First-principles data

According to TASK, RbLiZrF₆ (No. 149) has a calculated bandgap energy of 8.78 eV.
At the DFT-HSE06 level, rocksalt magnesium monosulfide (No. 225) shows a calculated bandgap energy of 3.80 eV.
According to DFT-HSE06, Rb3InBr4 (I4/mmm) has a calculated bandgap energy of 3.31 eV.
According to DFT-r2SCAN, Au6In2Ag (C2/m) has a calculated bandgap energy of 0.00 eV.
At the DFT-r2SCAN level, YbGa₄ (No. 12) shows a calculated bandgap energy of 0.00 eV.
According to DFT-r2SCAN, Ca₂SiSe₄ (No. 65) has a calculated bandgap energy of 0.38 eV.
At the DFT-r2SCAN level, YMg₄Ag₂ (No. 136) shows a calculated bandgap energy of 0.00 eV.
At the DFT-r2SCAN level, L21 HoCu₂In (remark: 4f levels left out) shows a calculated bandgap energy of 0.00 eV.
According to DFT (LDA), LaAgZn₂Al (No. 44) has a calculated bandgap energy of 0.00 eV.
At the DFT-HSE06 level, BaSrVWO₆ (No. 166) shows a calculated bandgap energy of 1.15 eV.
According to DFT-HSE06, K2NiF4-type dicalcium germanate has a calculated bandgap energy of 5.11 eV.
At the MS2 level, HgF (dimercury difluoride) (No. 139) shows a calculated bandgap energy of 1.68 eV.
At the r2SCAN+rVV10 level, C19H15BBrNO2 (P-1) shows a calculated bandgap energy of 2.14 eV.
According to DFT-PBEsol, Si3Se4 (Pbam) has a calculated bandgap energy of 0.00 eV.
At the DFT-HSE06 level, NbAu2Zn (Fm-3m) (on the lattice of NbRh2Zn) shows a calculated bandgap energy of 0.00 eV.
At the GW (G0W0 from r2SCAN) level, HfO₂ (hafnium(IV) oxide) (No. 61) shows a calculated bandgap energy of 6.15 eV. When HfO2 (phase not stated) is measured, the band gap is 5.6 eV.
According to DFT-r2SCAN, Sc₅Pt₂₆Te₁₀ (No. 79) has a calculated bandgap energy of 0.00 eV.
According to optB88-vdW, LaGeNO₂ (No. 74) has a calculated bandgap energy of 0.99 eV.
At the DFT-r2SCAN level, NaLi₂MnH₆ (No. 146) shows a calculated bandgap energy of 0.69 eV.
According to DFT-HSE06, BeHgMg₂Se₄ (No. 160) (keeping the BeHgMg₂S₄ lattice) has a calculated bandgap energy of 2.11 eV.
At the DFT-HSE06 level, a random solid solution of InₓSc₁₋ₓTaO₄ (x = 0.65) (No. 13) shows a calculated bandgap energy of 5.44 eV.
At the DFT-HSE06 level, GaAl2BN4 (Imm2) shows a calculated bandgap energy of 3.69 eV.
According to DFT-HSE06, CuC₁₀N₂H₈Cl₄ (No. 2) has a calculated bandgap energy of 3.47 eV.
According to WC, TiAl3-type VPt₃ (+2.4% isotropic strain within the (001) plane) has a calculated bandgap energy of 0.00 eV.
According to DFT-HSE06, Te (tellurium) (No. 148) (1 GPa) has a calculated bandgap energy of 1.12 eV. Measurements on Te (hexagonal, P3121) at ambient pressure find a band gap of 0.34 eV.
According to DFT-PBEsol, LaRh₂(101̄0) surface (No. 194) (13.9 Å thick film) has a calculated bandgap energy of 0.00 eV. When bulk LaRh2 (Fd-3m) is measured, the band gap is 0 eV (a metal, no gap).
According to PBE0, K2S (Fm-3m) (on the r2SCAN+rVV10 structure) has a calculated bandgap energy of 4.06 eV.
At the DD-r2SCANH level, rocksalt magnesium selenide (uniaxial [001] strain of +1.2%) shows a calculated bandgap energy of 3.29 eV. In the lab, unstrained MgSe (zincblende, F-43m) shows a band gap of 4.0 eV.
At the DFT-HSE06 level, Au₂Cu(001) surface (No. 139) (5.5 Å thick film) shows a calculated bandgap energy of 0.00 eV.
At the DFT-r2SCAN level, BaPdP₂ (No. 63) shows a calculated bandgap energy of 0.00 eV.
At the DFT-HSE06 level, Mg4Sn3S7 (Imm2) (at 1.5 GPa) shows a calculated bandgap energy of 0.55 eV.
At the DFT-HSE06 level, Li₂AgCrCl₆ (No. 146) shows a calculated bandgap energy of 3.14 eV.